{"compound": "cubic Rb₂NaWF₆", "space_group": "#225", "method": "r²SCAN+U", "energy above hull [meV/atom]": 0.0, "density [g/cm³]": 5.08}
{"compound": "Ti₂GeC MAX phase", "space_group": "#194", "method": "r2SCAN", "plasma frequency [eV]": 4.72, "rms Fermi velocity [×10⁵ m/s]": 5.13, "resistivity times mean free path [×10⁻¹⁶ Ω m²]": 12.4, "lowest plasma frequency [eV]": 4.17, "highest plasma frequency [eV]": 4.97, "resistivity times mean free path along best axis [×10⁻¹⁶ Ω m²]": 11.4}
{"compound": "CoNiMn2", "space_group": "P4/mmm", "method": "AM05", "density of states within about 0.4 eV of the Fermi level [states/eV per atom]": 0.844, "spin polarisation near the Fermi level [%]": 36.17, "largest spin moment on one atom [μB]": 3.142}
{"compound": "orthorhombic BaCu₂Te₂", "space_group": "#62", "method": "HSE06+D3", "calculated least direct gap [eV]": 1.15, "calculated band gap with spin-orbit coupling [eV]": 0.99, "density [g/cm³]": 7.08, "energy above competing phases [meV/atom]": -29}
{"compound": "β-Ga1.25Al0.75O3/β-Al1.25In0.25Ga0.5O3, coherently strained to (010)-oriented β-Ga1.25Al0.75O3", "method": "a dielectric-dependent hybrid with spin–orbit coupling", "remark": "this method failed a lab check: barrier for holes", "hole barrier from the first layer into the second [eV]": 0.159}
{"compound": "Li4RuIrO6", "space_group": "C2", "method": "r2SCAN", "energy above hull [meV/atom]": 17, "cohesive energy [eV/atom]": 4.70, "density [g/cm³]": 6.47, "formation energy with spin-orbit coupling [eV/atom]": -1.644}
{"compound": "monoclinic Na₃PrHo₂Se₆", "space_group": "#12", "method": "r²SCAN+rVV10", "electron effective mass [electron masses]": 0.50}
{"compound": "tetragonal RbGaHf₂O₆", "space_group": "#123", "system": "+4.5% equibiaxial strain in (110), other strain components zero", "method": "r2SCAN", "electron effective mass [electron masses]": 0.47}
{"compound": "tetragonal Sc₃Rh₄Ge", "space_group": "#123", "method": "r2SCAN", "resistivity times mean free path along worst axis [×10⁻¹⁶ Ω m²]": 20.1}
{"compound": "NaPaP2", "space_group": "R-3m", "method": "HSE06", "calculated band gap [eV]": 1.93}
{"compound": "SrAs3", "space_group": "C2/m", "method": "r²SCAN with spin-orbit coupling", "inversion energy by r2SCAN (negative if inverted) [eV]": -0.44}
{"compound": "(100)-oriented orthorhombic Y₂Pd surface", "space_group": "#62", "system": "terminated by Y over Y", "method": "r2SCAN", "work function [eV]": 2.73}
{"compound": "YNiSi3", "space_group": "Cmmm", "method": "r2SCAN", "rms displacement along one axis at 298 K (Y) [Å]": 0.064, "rms displacement along one axis at 298 K (Ni) [Å]": 0.066, "rms displacement along one axis at 298 K (Si) [Å]": 0.079}
{"compound": "monoclinic Sr₂ThLi₂Te₅", "space_group": "#12", "method": "SevenNet-l3i5 (machine-learned potential)", "bulk modulus [GPa]": 29}
{"compound": "monoclinic Zn₅Ga₇", "space_group": "#12", "method": "r2SCAN", "permittivity at 633 nm (ε1)": -53, "permittivity at 633 nm (ε2)": 24}
{"compound": "orthorhombic La₃Zn₃Ga₂", "space_group": "#63", "method": "r2SCAN", "resistivity times mean free path along worst axis [×10⁻¹⁶ Ω m²]": 29.5}